First-principles data

formula, space group, theory, unit cell volume (10 atoms) [Å³]
tetragonal Ge2RuZr2, P4/mbm, HSEsol, 169.3